monoclinic Cl4 Cs2 F2 Hf1 (C2/m) by r2SCAN+rVV10 shifted to the HSE06 gap -> direct absorption onset at α = 1 μm⁻¹ 5.99 eV, calculated onset energy in excess of the band gap Eg 0.28 eV, direct absorption onset at α = 10 μm⁻¹ 6.05 eV, absorption coefficient at 589 nm from direct transitions 0.00 per μm, η_max of an ideal 0.5 μm thick solar cell (direct transitions only) 0.0 %